## AlOF (aluminum fluoride oxide) [P4₁2₁2]
r2SCAN shifted to the HSE06 gap results
onset of direct absorption at 1 per μm: 7.90 eV
calculated onset above band gap: 0.78 eV
onset of direct absorption at 10 per μm: 8.98 eV
direct absorption at 589 nm: 0.00 per μm
efficiency of an ideal solar cell 0.5 μm thick by direct absorption: 0.0 %

## KNa2Tl3Cl6 [C2/m]
r2SCAN+rVV10 shifted to the HSE06 gap results
onset of direct absorption at 1 per μm: 4.58 eV
calculated onset above band gap: 0.44 eV
onset of direct absorption at 10 per μm: 4.92 eV
direct absorption at 589 nm: 0.00 per μm
efficiency of an ideal solar cell 0.5 μm thick by direct absorption: 0.0 %

## Sr₂Mn(OH)₆ [P2₁/c]
r2SCAN+U shifted to the HSE06 gap results
onset of direct absorption at 1 per μm: 4.95 eV
calculated onset above band gap: 1.11 eV
onset of direct absorption at 10 per μm: 6.48 eV
direct absorption at 589 nm: 0.00 per μm
efficiency of an ideal solar cell 0.5 μm thick by direct absorption: 0.0 %

## Li₂BeB₂O₅ [C2/c]
r2SCAN shifted to the HSE06 gap results
onset of direct absorption at 1 per μm: 7.83 eV
calculated onset above band gap: 0.30 eV
onset of direct absorption at 10 per μm: 8.53 eV
direct absorption at 589 nm: 0.00 per μm
efficiency of an ideal solar cell 0.5 μm thick by direct absorption: 0.0 %

## C₁₈H₁₆Cl₂N₄O₂S₂ [P-1]
r2SCAN+rVV10 shifted to the HSE06 gap results
onset of direct absorption at 1 per μm: 3.45 eV
calculated onset above band gap: 0.07 eV
onset of direct absorption at 10 per μm: 3.64 eV
direct absorption at 589 nm: 0.00 per μm
efficiency of an ideal solar cell 0.5 μm thick by direct absorption: 1.4 %

## C₁₀H₁₀O₄S₂ [P-1]
r2SCAN+rVV10 shifted to the HSE06 gap results
onset of direct absorption at 1 per μm: 4.00 eV
calculated onset above band gap: 0.17 eV
onset of direct absorption at 10 per μm: 4.07 eV
direct absorption at 589 nm: 0.00 per μm
efficiency of an ideal solar cell 0.5 μm thick by direct absorption: 0.0 %

## Sr₂VO(PO₄)₂ [Cc]
r2SCAN+U shifted to the HSE06 gap results
onset of direct absorption at 1 per μm: 4.01 eV
calculated onset above band gap: 1.05 eV
onset of direct absorption at 10 per μm: 5.13 eV
direct absorption at 589 nm: 0.00 per μm
efficiency of an ideal solar cell 0.5 μm thick by direct absorption: 1.5 %

## RbPbYCl₆ [P-31c]
r2SCAN+rVV10 shifted to the HSE06 gap results
onset of direct absorption at 1 per μm: 5.74 eV
calculated onset above band gap: 0.15 eV
onset of direct absorption at 10 per μm: 5.74 eV
direct absorption at 589 nm: 0.00 per μm
efficiency of an ideal solar cell 0.5 μm thick by direct absorption: 0.0 %

## TiO₂ (titanium(IV) oxide) [Pnma]
r2SCAN shifted to the HSE06 gap results
onset of direct absorption at 1 per μm: 4.10 eV
calculated onset above band gap: 0.30 eV
onset of direct absorption at 10 per μm: 4.40 eV
direct absorption at 589 nm: 0.00 per μm
efficiency of an ideal solar cell 0.5 μm thick by direct absorption: 0.0 %

## K₂NbO₂F₃ [Pnma]
r2SCAN shifted to the HSE06 gap results
onset of direct absorption at 1 per μm: 4.75 eV
calculated onset above band gap: 0.00 eV
onset of direct absorption at 10 per μm: 5.00 eV
direct absorption at 589 nm: 0.00 per μm
efficiency of an ideal solar cell 0.5 μm thick by direct absorption: 0.0 %

## CaGe7N10 [Pc]
r2SCAN shifted to the HSE06 gap results
onset of direct absorption at 1 per μm: 3.89 eV
calculated onset above band gap: 0.22 eV
onset of direct absorption at 10 per μm: 4.99 eV
direct absorption at 589 nm: 0.00 per μm
efficiency of an ideal solar cell 0.5 μm thick by direct absorption: 0.2 %

## C₁₅H₁₁ClO₂ [P2₁]
r2SCAN+rVV10 shifted to the HSE06 gap results
onset of direct absorption at 1 per μm: 4.95 eV
calculated onset above band gap: 0.04 eV
onset of direct absorption at 10 per μm: 5.13 eV
direct absorption at 589 nm: 0.00 per μm
efficiency of an ideal solar cell 0.5 μm thick by direct absorption: 0.0 %

## Li₄UF₈ [Pnma]
r2SCAN+U shifted to the HSE06 gap results
onset of direct absorption at 1 per μm: 4.73 eV
calculated onset above band gap: 1.20 eV
onset of direct absorption at 10 per μm: 7.23 eV
direct absorption at 589 nm: 0.00 per μm
efficiency of an ideal solar cell 0.5 μm thick by direct absorption: 0.2 %

## Al₄(P₂S₆)₃ [C2]
r2SCAN+rVV10 shifted to the HSE06 gap results
onset of direct absorption at 1 per μm: 3.47 eV
calculated onset above band gap: 0.26 eV
onset of direct absorption at 10 per μm: 4.05 eV
direct absorption at 589 nm: 0.00 per μm
efficiency of an ideal solar cell 0.5 μm thick by direct absorption: 1.6 %

## CrCmO₄Cl [C2/m]
r2SCAN shifted to the HSE06 gap results
onset of direct absorption at 1 per μm: 2.93 eV
calculated onset above band gap: 0.30 eV
onset of direct absorption at 10 per μm: 3.34 eV
direct absorption at 589 nm: 0.00 per μm
efficiency of an ideal solar cell 0.5 μm thick by direct absorption: 4.6 %

## HgNp(PO4)2 [C2/m]
r2SCAN shifted to the HSE06 gap results
onset of direct absorption at 1 per μm: 4.13 eV
calculated onset above band gap: 0.13 eV
onset of direct absorption at 10 per μm: 5.92 eV
direct absorption at 589 nm: 0.00 per μm
efficiency of an ideal solar cell 0.5 μm thick by direct absorption: 0.0 %